First-principles data

HfTiRu6C (space group F-43m, cubic) | MACE-MPA-0 (machine-learned potential) | volume of the unit cell (36 atoms) 502.7 Å³ | volume per atom 13.96 Å³
CV2 (space group P-3m1, trigonal) | DFT (r2SCAN) | volume of the unit cell (Z = 1) 32.35 Å³
Ba4SbTe2I (space group P2, monoclinic) | DFT (PBEsol) (remark: doubtful: it relaxed to a cell whose proportions differ from the given one's by over 8%) | volume of the unit cell (16 atoms) 679.7 Å³
SrPt2Cd3 (space group P6/mmm, hexagonal) | DFT (r2SCAN) | volume of the unit cell 132.1 Å³ | number of atoms in the cell 6
PbWS2Te2 (space group P3m1, trigonal) | DFT-LDA | volume of the unit cell (Z = 1) 136.6 Å³
wolframite-type ScTaO4 | DFT (r2SCAN) | volume of the unit cell 139.7 Å³ | number of atoms in the cell 12
UFeS3 (space group Cmcm, orthorhombic) | hybrid DFT (HSE06) (remark: doubtful: it relaxed to a cell whose proportions differ from the given one's by over 8%) | volume of the unit cell (20 atoms) 390.9 Å³
Cd2C3 (space group C2/m) | LAK | volume of the unit cell (10 atoms) 158.3 Å³ | volume per atom 15.83 Å³
In2B2As3Sb (space group Fmm2, orthorhombic) | OFR2 | volume of the unit cell 687.4 Å³ | number of formula units Z 4
NaAgS (space group Cmme, orthorhombic) | DFT (PBEsol) | volume of the unit cell 283.0 Å³ | number of atoms in the cell 12
W3B2 (space group Cmmm, orthorhombic) | DFT (r2SCAN) | volume of the unit cell 114.7 Å³ | number of atoms in the cell 10
wurtzite InAs (space group P6_3mc, hexagonal) | DFT (PBEsol) | volume of the unit cell (Z = 2) 114.7 Å³
Ta2W (space group I4/mmm) | DFT (PBEsol) | volume of the unit cell (Z = 2) 101.4 Å³ | volume per atom 16.90 Å³
HfSnO4 (space group P2/c, monoclinic) | DFT (PBE) | volume of the unit cell 149.4 Å³ | number of formula units Z 2 | volume per atom 12.45 Å³
GaAlP2 (space group R3m, rhombohedral) | PET-MAD-S 1.6+D3(BJ) (machine-learned potential) | volume of the unit cell (hexagonal axes) 241.2 Å³ | number of formula units Z 3 | volume per atom 20.10 Å³
LiBiO3 (space group R3c, rhombohedral) | DFT (r2SCAN) | volume of the unit cell (hexagonal axes, Z = 6) 347.1 Å³
PbSnS2 (space group R-3m, rhombohedral) | PET-OMat-S (machine-learned potential) | volume of the unit cell (hexagonal axes) 312.0 Å³ | number of formula units Z 3
Sc4ZrN2 (space group R3m, rhombohedral) | DFT (r2SCAN) | volume of the unit cell (hexagonal axes, 21 atoms) 360.1 Å³ | volume per atom 17.15 Å³
LuSc2P3 (space group P-3m1, trigonal) | DFT (r2SCAN) | volume of the unit cell (Z = 1) 117.2 Å³
B1 TiC | DFT (PBE) | volume of the unit cell 81.47 Å³ | number of atoms in the cell 8
hcp Tc (space group P63/mmc) | HSE06+D3 | volume of the unit cell 27.02 Å³ | number of atoms in the cell 2
AuI (space group P4_2/ncm, tetragonal) | DFT (r2SCAN) | volume of the unit cell 277.4 Å³ | number of formula units Z 4
LiAgAlInS4 (space group I-4, tetragonal) | DFT (r2SCAN) | volume of the unit cell 352.1 Å³ | number of atoms in the cell 16
Ta3Nb3Sn2 (space group R-3, rhombohedral) | DFT (PBE) | volume of the unit cell (hexagonal axes, 48 atoms) 902.9 Å³ | volume per atom 18.81 Å³
1T-SnSe2 (space group P-3m1, trigonal) | r2SCAN+rVV10 | volume of the unit cell (Z = 1) 78.97 Å³
SnReS4 (space group P-6m2, hexagonal) | rVV10 | volume of the unit cell 124.9 Å³ | number of atoms in the cell 6
Ca4Pt4Si3Ge (space group R3, rhombohedral) | SevenNet-l3i5 (machine-learned potential) | volume of the unit cell (hexagonal axes) 793.0 Å³ | number of atoms in the cell 36 | volume per atom 22.03 Å³
Sn2Si3 (space group R-3m, rhombohedral) | GFN1-xTB (tight binding) | volume of the unit cell (hexagonal axes, 30 atoms) 782.2 Å³
NiFeSb2O8 (space group Cmmm, orthorhombic) | DFT (r2SCAN) | volume of the unit cell (24 atoms) 255.0 Å³ | volume per atom 10.63 Å³
CeCu2Si2 (space group I4/mmm, tetragonal) | r2SCAN+D3 | volume of the unit cell (Z = 2) 160.7 Å³
CeNF (space group R-3m) | MACE-MPA-0 (machine-learned potential) | volume of the unit cell (hexagonal axes, 18 atoms) 264.4 Å³ | volume per atom 14.69 Å³
NiSe2 (space group Pa-3) | r2SCAN+rVV10 | volume of the unit cell 204.0 Å³ | number of formula units Z 4